Q: What does EV93 give for trigonal magnesium metaphosphate (MgP2O6) in P-31m, No. 162?
A: The hole conductivity effective mass (directional harmonic mean) is 2.666 m0.

Task: estimate the PBEsol+D3(BJ) result for chalcopyrite cadmium silicon arsenide in I-42d, No. 122 (remark: doubtful: it includes the strain energy of another functional's geometry).
Answer: ΔEf -0.04 eV per atom
Measurements on it find a formation enthalpy of -74.5 kJ/mol.

Task: estimate the WC result for CaMg2P2O8 in P-3 (on the lattice of SrMg2P2O8).
Answer: theoretical electronic band gap 4.69 eV

Q: What does r2SCAN+rVV10 give for rhombohedral AuBa2Si in R3m, No. 160?
A: The theoretical fundamental gap including spin–orbit effects is 0.00 eV.

Q: What does r2SCAN+rVV10 give for orthorhombic Sc4SrTe6 in Cmcm, No. 63?
A: The plasma frequency ωp is 2.19 eV, the rms Fermi velocity ⟨v_F²⟩^(1/2) is 3.22 ×10⁵ m/s, the ρ0 × λ is 35.2 ×10⁻¹⁶ Ω m², the lowest plasma frequency ωp is 0.67 eV, the maximum plasma frequency is 2.76 eV and the ρ0λ along the best axis is 23.4 ×10⁻¹⁶ Ω m².

Q: What does AMSET without the carriers' screening of phonons (r2SCAN's bands fitted to HSE06's, with spin-orbit coupling) give for orthorhombic K2Pd3Se4 in Fddd, No. 70?
A: The Fröhlich scattering fraction for holes in the impurity-free crystal at 600 K is 96 %, the p-type power factor anisotropy at 600 K (AMSET, best-axis peak over worst-axis value at the same doping) is 26.9, the doping-optimised p-type AMSET power factor along the most favourable axis at 600 K is 11.0 μW/(cm K²), the electrical conductivity σ computed with AMSET for 10¹⁹ cm⁻³ hole doping at 600 K is 7 S/cm and the hole mobility at p = 10¹⁹ cm⁻³ and 600 K (AMSET) is 4 cm2/V·s.

Task: estimate the DFT-r2SCAN result for the 193Ir Mössbauer spectrum of monoclinic IrMg3Si3 in C2/m, No. 12.
Answer: isomeric shift of iridium referred to Ir metal 0.73 mm/s

Task: estimate the DFT-r2SCAN result for a dilute Sr solute in orthorhombic CoRu in Pmma, No. 51 (remark: it replaces Ru).
Answer: enthalpy of dissolution per solute atom at saturation 3.74 eV and ΔV on adding the solute 13.6 Å³ per solute atom

Task: estimate the r2SCAN with HSE06's shift result for amorphous Sb39As23Se38 (remark: a learned potential made the glass; this method failed a lab check: Tauc gap, between like materials).
Answer: theoretical Tauc optical gap 0.813 eV

Task: estimate the DFT-HSE06 result for the (010) face of orthorhombic Al4La2O9 in Pbam, No. 55 (terminated by La over 2 O and Al, from the bulk band edges).
Answer: surface ionization potential 4.83 eV

Task: estimate the r2SCAN+U shifted to the HSE06 gap result for monoclinic BiCaMnO5 in P2_1/c, No. 14.
Answer: n∞ 2.09, high-frequency relative permittivity 4.37, 589 nm refractive index 2.20, Δn(λ → ∞) 0.126, Δn at 589 nm 0.188 and direct absorption onset at α = 1 μm⁻¹ 2.74 eV

Q: What does r2SCAN+rVV10 give for tetragonal Br2Cl4SeTl2 in I4/m, No. 87?
A: The electric field gradient Vzz at Tl is 2.24 ×10²¹ V/m², the asymmetry parameter η of the Tl EFG tensor is 0.00, the electric field gradient Vzz at Se is -7.22 ×10²¹ V/m², the asymmetry parameter η of the Se EFG tensor is 0.00, the electric field gradient Vzz at Br is 42.5 ×10²¹ V/m² and the asymmetry parameter η of the Br EFG tensor is 0.00.

Task: estimate the DFT-r2SCAN result for Sc2AgAu4Al in R-3m.
Answer: ΔEf -0.66 eV per atom

Q: What does DFT-HSE06 give for tetragonal Cu2NaSe4V in P-42m, No. 111?
A: The theoretical electronic band gap is 1.66 eV.

Task: estimate the r2SCAN+rVV10 result for Ba8Sb5Cl in I-4.
Answer: electric field gradient Vzz at Cl 0.117 ×10²¹ V/m², asymmetry parameter η of the Cl EFG tensor 0.00, magnitude of the Cl quadrupole coupling constant 0.231 MHz and highest-frequency Cl NQR line 0.116 MHz

Task: estimate the DFT-r2SCAN result for tetragonal Ge2O4Sn in P4_2/mbc, No. 135 (at 600 K).
Answer: single-grain lattice thermal conductivity κl (a axis, 100 nm grain) 2.5 W/(m·K), κL ∥ b (within one 100 nm grain) 2.5 W/(m·K) and intragranular κ_lat along the c axis (grain size 100 nm) 4.0 W/(m·K)

Task: estimate the DFT-PBEsol result for tetragonal AlLi2Se4Tl in I-4, No. 82.
Answer: C13 30.25 GPa, C33 47.94 GPa, C44 21.03 GPa, Poisson's ratio (Hill) 0.321, polycrystalline longitudinal sound velocity 3.354 km/s and transverse wave speed cT in a polycrystalline solid 1.724 km/s

Task: estimate the PBEsol+SOC result for tetragonal Ga5IrU in P4/mmm, No. 123 (+1.5% uniaxial strain along [100], other dimensions held).
Answer: theoretical electronic band gap 0.00 eV

Q: What does RPBE give for the (011) face of orthorhombic cobalt monophosphide (CoP) in Pnma, No. 62?
A: The RPBE adsorption energy of N is 1.35 eV.

Task: estimate the DFT-r2SCAN result for AlSb on amorphous Al2O3 (remark: a learned potential made the glass).
Answer: work function of the separated electrode 4.192 eV and unrelaxed W_sep 1.518 J/m^2

Q: What does r2SCAN+rVV10 give for monoclinic CuS4SbTi in C2/m, No. 12?
A: The theoretical density is 3.79 g/cm3, the energy relative to the most stable decomposition products is 101 meV per atom, the cohesive energy (E_coh) is 4.20 eV per atom and the DOS at EF is 0.04 per eV per atom.

Task: estimate the TASK result for rhombohedral gallium(II) sulfide (GaS) in R-3m, No. 166 (+2.4% uniaxial strain along [11-20]) (remark: doubtful).
Answer: me* 0.44 m0

Q: What does DFT-r2SCAN give for Heusler Co2GeTi?
A: The log-log slope of magnetic moment versus volume is 1.39 and the B is 198 GPa.

Task: estimate the r2SCAN+rVV10 result for monoclinic C9H8N3O5SV in P2_1/m, No. 11.
Answer: conduction-band effective mass normal to the (001) plane 1.0 m0, electron effective mass along [010] 3.4 m0 and electron effective mass along a 25 m0

Task: estimate the DFT-r2SCAN result for BaTi2O5 in Pnma.
Answer: electron effective mass along [010] 1.3 m0, c-axis electron effective mass 2.2 m0 and electron effective mass along a 7.6 m0

Q: What does DFT-r2SCAN give for β-sodium gallate?
A: The ΔEf is -2.06 eV per atom.

Q: What does DFT-HSE06 give for a substitutional hafnium impurity at the indium site complexed with a substitutional tin impurity at the indium site (Hf_In–Sn_In) in monoclinic IGZO (InGaZnO4) in P2/m, No. 10 (an ordered alloy) (remark: shallow levels aren't counted)?
A: The energetically favoured charge state throughout the gap is 2 e.

Q: What does r2SCAN shifted to the HSE06 gap give for trigonal BiF6NaRb in P-31c, No. 163?
A: The n∞ is 1.48, the high-frequency relative permittivity is 2.18, the 589 nm refractive index is 1.50 and the Δn(λ → ∞) is 0.017.

Q: What does DFT-r2SCAN give for monoclinic AgBa2Ga in P2_1/m, No. 11?
A: The ΔEf is -0.34 eV per atom.

Task: estimate the r2SCAN+D3(BJ) result for trigonal AlO3Sn in P-31m, No. 162.
Answer: hole conductivity effective mass (directional harmonic mean) 0.548 m0

Task: estimate the HSE06+D3 result for Tl2PbTe2 in R-3m.
Answer: V/N 32.8 Å³/atom

Task: estimate the r2SCAN+U result for rhombohedral BiFeNi2O6 in R3, No. 146.
Answer: ΔEf -1.27 eV per atom